Calculated properties

Bi3O3(AsO4) [R3m] by r2SCAN meta-GGA => powder d 6.75 pm/V, largest d with pump and harmonic polarised alike 9.02 pm/V, Miller ratio 0.108 pm/V
Ag₂S₃ [Fdd2, #43] by r2SCAN meta-GGA => powder d 27.6 pm/V, largest d with pump and harmonic polarised alike 48.8 pm/V, Miller ratio 0.122 pm/V
half-Heusler TiIrSb by r2SCAN meta-GGA => powder d 14.2 pm/V, largest d with pump and harmonic polarised alike 19.4 pm/V, refractive index 4.026, Miller ratio 0.004 pm/V
Ca₂YSbO₆ [Pc, #7] by r2SCAN meta-GGA => powder d 1.09 pm/V, largest d with pump and harmonic polarised alike 1.63 pm/V, Miller ratio 0.057 pm/V
Ba2CaBi2 [Cmc21] by r2SCAN meta-GGA => powder d 20.8 pm/V, largest d with pump and harmonic polarised alike 34.2 pm/V, Miller ratio 0.050 pm/V
cesium tetrafluoroarsenate(III) [P2₁, #4] by r2SCAN meta-GGA => powder d 0.29 pm/V, largest d with pump and harmonic polarised alike 0.49 pm/V, Miller ratio 0.186 pm/V
La₃WO₆(BO₃) [P6₃, #173] by r2SCAN meta-GGA => powder d 0.50 pm/V, largest d with pump and harmonic polarised alike 0.76 pm/V, Miller ratio 0.015 pm/V
wurtzite beryllium telluride by r2SCAN meta-GGA => powder d 6.07 pm/V, largest d with pump and harmonic polarised alike 14.9 pm/V, Miller ratio 0.031 pm/V